Calculated properties

PET-OMat-S (machine-learned potential) gives cubic ordered Al0.75Ga0.25As (space group P-43m) a unit-cell volume (8 atoms) of 188.9 Å³.
r2SCAN predicts that rhombohedral GeInNi (space group R-3m) has a cell volume V (hexagonal axes) of 310.5 Å³, a number of atoms in the cell of 18 and a volume per atom of 17.25 Å³.
PBE predicts that cubic IrMn3N (space group Pm-3m) (remark: doubtful) has a unit cell volume of 53.15 Å³ and a number of atoms in the cell of 5.
PBEsol predicts that orthorhombic Ru6TaZn3Zr2 (space group Cmmm) has a unit cell volume of 354.8 Å³ and a number of atoms in the cell of 24.
PBE predicts that rhombohedral BiLi2NbS6 (space group R3) has a volume of the unit cell (hexagonal axes, 30 atoms) of 634.6 Å³.
r2SCAN+rVV10 predicts that cubic Au2GaMn (space group Fm-3m) has a unit-cell volume of 258.5 Å³, a number of atoms in the cell of 16 and a volume per atom of 16.16 Å³.
r2SCAN predicts that cubic ordered InP0.75Sb0.25 (space group P-43m) has a unit-cell volume (8 atoms) of 223.4 Å³.
PBE predicts that hexagonal AlIr (space group P6_3/mmc) has a unit cell volume of 63.89 Å³, a number of formula units Z of 2 and a volume per atom of 15.97 Å³.